Calculated properties

Q: What does DFT-PBE give for Pb3GeSn2 (space group P3m1)?
A: The cell volume (Z = 1) is 226.3 Å³.

Q: What does DFT (LDA) give for Fe2NiSi (space group P4/mmm)?
A: The volume of the unit cell is 41.79 Å³ and the number of formula units Z is 1.

Q: What does DFT-r2SCAN give for Ba4Pt3Si (space group P-6m2)?
A: The cell volume V is 290.1 Å³ and the number of formula units Z is 1.

Q: What does PET-MAD-S 1.6 (machine-learned potential) give for BeZn5S6 (space group P3m1)?
A: The unit cell volume is 225.1 Å³ and the number of formula units Z is 1.

Q: What does r2SCAN+rVV10 give for Na2CrU2Se6 (space group C2/m)?
A: The unit cell volume (Z = 2) is 577.5 Å³ and the volume per atom is 26.25 Å³.

Task: estimate the DFT-HSE06 result for Cd4SnTe5 (space group I4/mmm).
Answer: cell volume (Z = 2) 574.0 Å³ and volume per atom 28.70 Å³

Q: What does WC give for Ga3P2As (space group P3m1)?
A: The unit-cell volume is 128.0 Å³ and the number of atoms in the cell is 6.

Q: What does SG4 give for Ca8Cu (space group Fm-3m)?
A: The unit cell volume (36 atoms) is 1382 Å³ and the volume per atom is 38.39 Å³.

Task: estimate the DFT-PBE result for FeSi2 (space group P6/mmm) (remark: doubtful).
Answer: unit cell volume 36.64 Å³, number of formula units Z 1 and volume per atom 12.21 Å³

Task: estimate the r2SCAN+U result for FeO (space group C2/c).
Answer: conventional cell volume (8 atoms) 82.64 Å³

Q: What does DFT-r2SCAN give for Hf2TiVN2 (space group Pm)?
A: The cell volume (Z = 1) is 79.70 Å³ and the volume per atom is 13.28 Å³.

Q: What does DFT-PBEsol give for cubic antiperovskite Ca3GeO (space group Pm-3m)?
A: The cell volume V is 102.3 Å³ and the number of atoms in the cell is 5.

Task: estimate the r2SCAN+U result for Y4CuFe2O12 (space group P-1).
Answer: unit cell volume (Z = 1) 218.5 Å³

Q: What does r2SCAN+rVV10 give for SrNbO4 (space group P-1)?
A: The unit cell volume is 183.1 Å³ and the number of formula units Z is 2.

Q: What does MACE-MPA-0 (machine-learned potential) give for TiFe2Al (space group Fm-3m)?
A: The conventional cell volume (Z = 4) is 197.6 Å³ and the volume per atom is 12.35 Å³.

Q: What does DFT-PBEsol give for InGa2BP4 (space group Cm)?
A: The volume of the conventional unit cell is 302.7 Å³ and the number of atoms in the cell is 16.

Q: What does MACE-MPA-0 (machine-learned potential) give for Ca2MgO3 (space group P-3m1)?
A: The conventional cell volume (6 atoms) is 75.44 Å³.

Q: What does DFT-PBEsol give for Ba3Cu2Si4 (space group C2/m)?
A: The unit cell volume is 437.2 Å³ and the number of formula units Z is 2.

Q: What does DFT-r2SCAN give for Y4Ni3Pd (space group Pmm2)?
A: The volume of the conventional unit cell (Z = 1) is 165.1 Å³ and the volume per atom is 20.64 Å³.

Task: estimate the r2SCAN+rVV10 result for Ca8Mn15CoSb16 (space group Cm).
Answer: conventional cell volume (80 atoms) 2058 Å³

Task: estimate the DFT-PBEsol result for MgCd3O4 (space group P3m1).
Answer: unit cell volume 121.8 Å³ and number of formula units Z 1

Task: estimate the MEAM (force field) result for MnFeCo2 (space group P2/m).
Answer: cell volume 45.55 Å³ and number of formula units Z 1

Task: estimate the DFT (LDA) result for beta-V2O5 (space group P21/m).
Answer: volume of the conventional unit cell 151.4 Å³ and number of formula units Z 2

Q: What does DFT-r2SCAN give for ZrPd12In3 (space group P4/mmm)?
A: The unit cell volume is 256.0 Å³, the number of formula units Z is 1 and the volume per atom is 16.00 Å³.